{"formula": "PuMn2", "sg": "R-3m, #166", "xc": "r2SCAN meta-GGA", "bulk modulus [GPa]": 61}